Simulation summary

Q: What does r²SCAN shifted to the HSE06 gap give for cubic CrAsS [No. 198]?
A: The α_dir(589 nm) is 0.00 per μm and the ideal PCE at 0.5 μm absorber thickness (direct transitions only) is 15.0 %.